First-principles data

| formula | space group | experiment | functional | isochoric heat capacity (50 K) [J/(mol K)] | isochoric heat capacity (100 K) [J/(mol K)] | isochoric heat capacity (200 K) [J/(mol K)] | isochoric heat capacity (298 K) [J/(mol K)] | isochoric heat capacity (600 K) [J/(mol K)] | isochoric heat capacity (1000 K) [J/(mol K)] |
|---|---|---|---|---|---|---|---|---|---|
| epsilon-Au3In | - | - | r²SCAN | 67.6 | 89.2 | 96.8 | 98.4 | 99.6 | 99.6 |
| CaAgScF6 | P42nm | - | r²SCAN | 54.0 | 109.8 | 171.0 | 196.2 | 216.9 | 221.4 |
| LiSr2SiO4F | P21/m | - | r²SCAN | 35.1 | 84.6 | 141.3 | 171.0 | 205.2 | 216.9 |
| Cu2Ga2Te3S | C2 | - | r2SCAN+rVV10 | 72.8 | 135.2 | 177.6 | 188.8 | 196.8 | 198.4 |
| terbium oxysulfide (Tb2O2S) | P-3m1 | - | r²SCAN | 20.5 | 52.0 | 89.5 | 105.5 | 119.5 | 122.5 |
| AgIn2SbTe2 | I-4m2 | - | r2SCAN+rVV10 | 76.2 | 119.4 | 141.0 | 145.8 | 148.8 | 149.4 |
| SrDy2O4 | Pnma | - | r²SCAN | 30.1 | 72.1 | 123.9 | 147.0 | 166.6 | 171.5 |
| pentatitanium trisilicide (Ti5Si3) | I4/mcm | Ti5Si3 (P63/mcm): heat capacity = 187 J/(mol K) (298.15 K) | r²SCAN | 17.6 | 76.0 | 148.0 | 172.8 | 192.0 | 196.8 |